Calculated properties

- ordered Ta0.75Nb0.25Pd (I4/mmm): PBEsol density of states within about 0.4 eV of the Fermi level 0.706 states/eV per atom, highest zone-centre vibration of the computed cell 228.0 cm⁻¹, energy of mixing from NbPd and TaPd in the P4/mmm structure -2.145 meV/atom
- Ti2Sn3SSe9 (P1): HSE06+D3(BJ) (remark: doubtful: the average over energy may be far from the value at the Fermi level itself, and can even change the other way) density of states within about 0.4 eV of the Fermi level 0.085 states/eV per atom
- Sc3Cu4Si4 (scandium copper silicide) (C2/m), Vac_Si (q = 0) defect (3-fold site), 33-atom cell: r²SCAN density of states within about 0.4 eV of the Fermi level 0.335 states/eV per atom
- TaAlSi (P21/m), +0.75% biaxial strain in the (010) plane: r²SCAN density of states within about 0.4 eV of the Fermi level 0.340 states/eV per atom, energy relative to the unstrained cell 1.052 meV/atom, mean in-plane stress, positive in tension 1.635 GPa
- Pd5Al6 (C2/m), Si substituting for Al (12-fold site), 1 in 30: HSE06 density of states within about 0.4 eV of the Fermi level 0.254 states/eV per atom
- Mg-Sc-Pd compound Mg2Sc2Pd (I4/mmm), Sc_Pd (q = 0) defect, 25-atom cell: PBEsol density of states within about 0.4 eV of the Fermi level 0.929 states/eV per atom
- In6BiSb2Te2Se (C2/m): r²SCAN density of states within about 0.4 eV of the Fermi level 0.344 states/eV per atom, highest zone-centre vibration of the computed cell 142.8 cm⁻¹
- TaWV2S8 (P3m1): r2SCAN+D3(BJ) density of states within about 0.4 eV of the Fermi level 0.263 states/eV per atom, spin polarisation near the Fermi level -33.96 %, largest spin moment on one atom 0.978 μB
- Nb-Mn-Ru compound Nb4MnRu (Pmmn): r²SCAN density of states within about 0.4 eV of the Fermi level 0.626 states/eV per atom
- Zr6Al2GaC3 (zirconium aluminum gallium carbide) (C2/m), -3% biaxial strain in the (001) plane, other dimensions held: optB88-vdW density of states within about 0.4 eV of the Fermi level 0.440 states/eV per atom
- Cu4Ge (copper germanide) (P4/nbm): HSE06 density of states within about 0.4 eV of the Fermi level 0.198 states/eV per atom
- Ag-Cu-In compound AgCu3In (P-1): HSE06 density of states within about 0.4 eV of the Fermi level 0.240 states/eV per atom
- La3YSc2O6 (lanthanum yttrium scandium oxide) (C2/m), -1% uniaxial strain along [001]: PBEsol density of states within about 0.4 eV of the Fermi level 0.332 states/eV per atom, energy relative to the unstrained cell 0.859 meV/atom, uniaxial stress, positive in tension -1.387 GPa
- Co2PtPdSi2 (cobalt platinum palladium silicide) (P-4m2): HSE06 density of states within about 0.4 eV of the Fermi level 0.318 states/eV per atom
- Sc3Co2Si3 (scandium cobalt silicide) (Cmcm): PBEsol density of states within about 0.4 eV of the Fermi level 0.686 states/eV per atom
- SrRhGe3 (strontium rhodium germanide) (I4mm), Vac_Ge (q = 0) defect (4-fold site), 25-atom cell: optB86b-vdW density of states within about 0.4 eV of the Fermi level 0.440 states/eV per atom
- ordered RuGe0.5Si0.5 (Fm-3m): PBEsol density of states within about 0.4 eV of the Fermi level 0.198 states/eV per atom
- Ca4Au4AsP3 (Fmm2): r²SCAN density of states within about 0.4 eV of the Fermi level 0.209 states/eV per atom, highest zone-centre vibration of the computed cell 340.9 cm⁻¹, energy of mixing from CaAuAs and CaAuP in the P-6m2 structure -0.101 meV/atom
- TiMo3Te8 (Cm): r²SCAN density of states within about 0.4 eV of the Fermi level 0.431 states/eV per atom
- Nb-Ru compound Nb3Ru (Fm-3m), Mo_Nb defect (next to 8 Nb), 1 in 24: PBEsol (remark: doubtful: the k-mesh, or the interpolation on it, may be too coarse) density of states within about 0.4 eV of the Fermi level 0.571 states/eV per atom
- Y-Hf-Zr-Cu compound YHfZr6Cu4 (I4mm): r²SCAN density of states within about 0.4 eV of the Fermi level 0.661 states/eV per atom
- ordered Zr0.25Ti0.75Au (P4mm): BEEF-vdW density of states within about 0.4 eV of the Fermi level 0.624 states/eV per atom
- Y9Al3SO2 (P-3m1): LDA density of states within about 0.4 eV of the Fermi level 0.622 states/eV per atom
- Nb2MoSi2 (niobium molybdenum silicide) (P4/mbm), C_i (q = 0) defect, 30-atom cell: HSE06 density of states within about 0.4 eV of the Fermi level 0.514 states/eV per atom